Calculated properties

- tetragonal Rh₂FeGe (I4/mmm): r²SCAN v_F (rms) 7.47 10⁵ m/s
- SbTe2 (P-3m1): r²SCAN v_F (rms) 10.44 10⁵ m/s, average in-plane plasma frequency (r2SCAN) 7.05 eV
- rhombohedral Ti₄Rh₃ (R3̄): r²SCAN v_F (rms) 2.30 10⁵ m/s
- monoclinic Ti₇Rh₉ (C2/m): r²SCAN v_F (rms) 2.29 10⁵ m/s
- tetragonal KYNi₃As₃O (P4/nmm): r²SCAN v_F (rms) 5.25 10⁵ m/s, ratio of the second-smallest to the smallest plasma frequency 9.8
- trigonal ZrTiInN (P3̄m1): r²SCAN v_F (rms) 3.36 10⁵ m/s, ratio of the second-smallest to the smallest plasma frequency 1.4
- monoclinic TaNiPt₂ (P2₁): r²SCAN v_F (rms) 2.97 10⁵ m/s